Calculations on the Ca-La-Ga compound Ca$_2$LaGa$_4$ [No. 71] with r2SCAN yield a ΔE$_{hull}$ of 0.0 meV/atom, a cohesive energy per atom of 3.44 eV per atom, a density of states at the Fermi level of 0.50 per eV per atom, a band value of the electronic specific heat coefficient of 8.26 mJ/(mol K²) and a volumetric mass density of 4.66 g/cc. Calculations on La2RhCu3 [Pmm2] with r2SCAN yield a ΔE$_{hull}$ of 41 meV/atom, a cohesive energy per atom of 4.50 eV per atom, a density of states at the Fermi level of 0.64 per eV per atom, a band value of the electronic specific heat coefficient of 9.00 mJ/(mol K²) and a volumetric mass density of 7.57 g/cc.